DFT results

DyMnSi (Pnma); DFT (r2SCAN); shear modulus: 58 GPa
Ba2YScTe5 (Cmc21); r²SCAN+rVV10; electrons per atom (filled shells, Ba 5p): 6.0; band centre from the valence band top (filled shells, Ba 5p): -13.09 eV; electrons per atom (filled shells, Y 4d): 1.8; electrons per atom (filled shells, Sc 3d): 1.6; band centre from the valence band top (filled shells, Sc 3d): -1.89 eV; electrons per atom (filled shells, Te 5s): 1.8
BaRhBiSb (P4/nmm); r²SCAN+rVV10; nearest neighbours (Rh–Sb): 2.62 Å; nearest neighbours (Bi–Bi): 3.20 Å; nearest neighbours (Ba–Sb): 3.58 Å
BaPoTeO6 (P312); DFT (r2SCAN); mean electron mass: 1.50 m_e
dipotassium hexabromoniobate (K2NbBr6) (P21/c); r²SCAN+rVV10; hole mass (along b): 2.7 m_e; hole mass (at 5° from the normal to the bc plane): 3.2 m_e; hole mass (at 5° from c): 5.7 m_e
Cu2HfSeS2 (C2/m); DFT (r2SCAN); energy above hull: 24 meV/atom; cohesive energy: 4.72 eV/atom; density: 6.51 g/cm³; formation energy with spin-orbit coupling: -0.955 eV/atom
BaCaMgAsP (Cmc21); r²SCAN + spin-orbit coupling (remark: The undoped crystal's own electrons and holes change the coefficient by 10 μV/K or more up to 10¹⁸ per cm³ at 900 K, and the second set's often at heavier doping and lower temperature too. Those values hang on the gap, and on giving electrons and holes the same relaxation time. r2SCAN usually makes a gap too narrow. HSE06 gives these bands a gap of 1.29 eV); undoped Seebeck coefficient (600 K): -210 μV/K; undoped Seebeck coefficient (900 K): -174 μV/K
HfRuPdGa (I-4m2); DFT-PBEsol; density of states within about 0.2 eV of the Fermi level: 0.273 states/eV per atom; mean Fermi velocity: 6.827 10⁵ m/s; shear modulus (Hill average): 73.07 GPa; Young's modulus (Hill average): 195.1 GPa; elastic constant C11: 254.2 GPa; elastic constant C12: 169.6 GPa
monolayer GeSe on As(0001); r²SCAN+rVV10 with HSE06 band edges (remark: this method failed a lab check: a barrier's change between two contacts, against spectra); electron barrier: 1.18 eV; hole barrier: 0.688 eV
Zr2Ni2InSb (I-42d), electrons as charge carriers; HSE06 + spin-orbit coupling; Seebeck coefficient at 300 K (doping 1e+18 per cm³): -523 μV/K; Seebeck coefficient at 300 K (doping 1e+19 per cm³): -328 μV/K; Seebeck coefficient at 300 K (doping 1e+20 per cm³): -151 μV/K; Seebeck coefficient at 300 K (doping 1e+21 per cm³): -35 μV/K
cubic trimagnesium diphosphide, substitutional S impurity at the P site, Wyckoff 24d, x = 0.27, y = 0, z = 0.25, optimal growth conditions for forming this defect; r²SCAN with HSE06 band edges; formation energy with Fermi level in mid gap: -0.16 eV
NiRuGaAl (Pmmm); DFT (r2SCAN) (remark: metallic, and in good metals electrons carry most of the heat); electronic thermal conductivity by Wiedemann Franz at 300 K: 130 W/(m K); bulk over shear modulus: 1.85; longitudinal sound speed: 6.44 km/s; transverse sound speed: 3.61 km/s; mean sound speed: 4.02 km/s; Debye temperature: 514 K; minimum lattice thermal conductivity: 1.4 W/(m K)
HfPdGa (P-62m); DFT (r2SCAN); reflectance (450 nm): 50 %; reflectance (550 nm): 54 %; reflectance (633 nm): 53 %; reflectance (650 nm): 53 %
SrPd2GaSi (P4/nmm); WC; density of states within about 0.4 eV of the Fermi level: 0.566 states/eV per atom
half-Heusler YNiSb, hole transport; HSE06 + spin-orbit coupling; Seebeck coefficient at 300 K (doping 1e+18 per cm³): 397 μV/K; Seebeck coefficient at 300 K (doping 1e+19 per cm³): 209 μV/K; Seebeck coefficient at 300 K (doping 1e+20 per cm³): 75 μV/K; Seebeck coefficient at 300 K (doping 1e+21 per cm³): 25 μV/K
pyrochlore Y2V2O7 (211), outermost layer a half layer of YV, subsurface 2 O; DFT (r2SCAN); tensile surface stress averaged over directions: 0.0 N/m
Zr2Pt2Al (P4/mbm); DFT (r2SCAN); states at the Fermi level: 0.54 per eV per atom
GeAs4Se8 (F-43m); r²SCAN+rVV10; field gradient Vzz (Ge): 0.00 ×10²¹ V/m²; field gradient Vzz (As): -4.38 ×10²¹ V/m²; field gradient's asymmetry (As): 0.00; quadrupole coupling size (As): 32.9 MHz; highest NQR line (As): 16.5 MHz
Ag3PuCl6 (R-3); hybrid DFT (HSE06); computed least direct gap: 3.38 eV
Cs2Na2SeTe (P4mm); vdW-DF; volume: 39 Å³/atom
copper cadmium germanium selenide (Cu2CdGeSe4) (Pc); r²SCAN + spin-orbit coupling (remark: The undoped crystal's own electrons and holes change the coefficient by 10 μV/K or more up to 10¹⁸ per cm³ at 300 K, up to 10¹⁹ at 600 K and up to 10²⁰ at 900 K, and the second set's often at heavier doping and lower temperature too. Those values, of which some even have their sign reversed, hang on the gap, and on giving electrons and holes the same relaxation time. r2SCAN usually makes a gap too narrow. HSE06 gives these bands a gap of 0.85 eV); undoped Seebeck coefficient (best conducting, 300 K): -220 μV/K; undoped Seebeck coefficient (best conducting, 600 K): -137 μV/K; undoped Seebeck coefficient (best conducting, 900 K): -132 μV/K; undoped Seebeck coefficient (second, 300 K): -267 μV/K; undoped Seebeck coefficient (second, 600 K): -150 μV/K; undoped Seebeck coefficient (second, 900 K): -118 μV/K
NaLuTe2 (P-6m2); PBEsol+D3 (remark: doubtful: it includes the strain energy of another functional's geometry); energy of formation: -1.0 eV/atom
Rb3PmHo2Se6 (C2/m); hybrid DFT (HSE06) (remark: 4f levels left out); computed band gap: 2.7 eV
hafnium triselenide (HfSe3) (P21/m), substitutional As impurity at the Se site, crystallographic site 2e, x/a = 0.61, y/b = 0.25, z/c = 0.83; r²SCAN+rVV10 with HSE06 band edges; emission width at 300 K (hole capture at charge -1): 0.21 eV